DFT results

compound	symmetry	system	method	remark	result	expt.
sodium aluminum tungstate	P$\bar{3}$m1, No. 164	-	r²SCAN	-	optical absorption threshold at 10 per micron 5.193 eV; 589 nm reflectivity 10.53 %; RI at 589 nm 1.961; Im(ñ) at 589 nm 0.000; RI at 193 nm 1.792; Im(ñ) at 193 nm 0.935	NaAlW2O8 (orthorhombic): refractive index 1.658 (at 589 nm, least principal value)
MgZn$_{3}$Hf$_{4}$N$_{8}$	C2, No. 5	-	PBEsol	doubtful: it relaxed to a cell whose proportions differ from the given one's by over 8%	optical absorption threshold at 10 per micron 3.437 eV; 589 nm reflectivity 22.78 %; RI at 589 nm 2.826; Im(ñ) at 589 nm 0.000; RI at 193 nm 2.033; Im(ñ) at 193 nm 2.312	-
LaAlTa2O8	P2	-	HSE06	-	optical absorption threshold at 10 per micron 5.680 eV; 589 nm reflectivity 13.47 %; RI at 589 nm 2.159; Im(ñ) at 589 nm 0.000; RI at 193 nm 3.017; Im(ñ) at 193 nm 0.816	-
AgInTe2	Pmc21	-	HSE06	-	optical absorption threshold at 10 per micron 2.238 eV; 589 nm reflectivity 27.55 %; RI at 589 nm 3.154; Im(ñ) at 589 nm 0.397; RI at 193 nm 1.594; Im(ñ) at 193 nm 2.250	AgInTe2 (chalcopyrite, I-42d): refractive index 3.4
LaAlPAs	Cm, No. 8	-	HSE06	-	optical absorption threshold at 10 per micron 1.991 eV; 589 nm reflectivity 36.63 %; RI at 589 nm 3.947; Im(ñ) at 589 nm 0.665; RI at 193 nm 1.563; Im(ñ) at 193 nm 2.191	-
Al$_{6}$TeSe$_{2}$S$_{3}$	P3m1, No. 156	-	rev-vdW-DF2	-	optical absorption threshold at 10 per micron 2.615 eV; 589 nm reflectivity 27.31 %; RI at 589 nm 3.188; Im(ñ) at 589 nm 0.056; RI at 193 nm 1.599; Im(ñ) at 193 nm 2.274	-
nitrogen	C222$_{1}$, No. 20	-	rev-vdW-DF2	-	optical absorption threshold at 10 per micron 8.154 eV; 589 nm reflectivity 3.114 %; RI at 589 nm 1.429; Im(ñ) at 589 nm 0.000; RI at 193 nm 1.613; Im(ñ) at 193 nm 0.000	N2 (solid): refractive index 1.22 (at 488 nm, 60 K)
MoO2	R3m	-	rev-vdW-DF2	-	optical absorption threshold at 10 per micron 1.859 eV; 589 nm reflectivity 35.50 %; RI at 589 nm 3.793; Im(ñ) at 589 nm 0.742; RI at 193 nm 3.072; Im(ñ) at 193 nm 1.650	-
Ir$_{2}$BiSbSe$_{2}$	P2$_{1}$, No. 4	-	PBEsol	-	optical absorption threshold at 10 per micron 1.401 eV; 589 nm reflectivity 52.56 %; RI at 589 nm 4.952; Im(ñ) at 589 nm 2.515; RI at 193 nm 1.530; Im(ñ) at 193 nm 2.444	-
magnesium aluminum oxide spinel	Fd$\bar{3}$m, No. 227	ε_[111] = +1.5%, uniaxial	r2SCAN+D3(BJ)	doubtful: the k-mesh, or the interpolation on it, may be too coarse	optical absorption threshold at 10 per micron 6.719 eV	-